crystal  space group  method  theoretical density [g cm⁻³]  energy relative to the most stable decomposition products [meV atom⁻¹]  atomization energy per atom [eV/atom]  density of states at the Fermi energy [per eV per atom]
monoclinic Al2 Cu1 Mn2 Ni1  C2/m  r²SCAN  5.86  69  4.00  0.52